Compound	Space group	Functional	ρλ along the worst axis [×10⁻¹⁶ Ω m²]
Ag6SeF5	C2/m	r2SCAN	110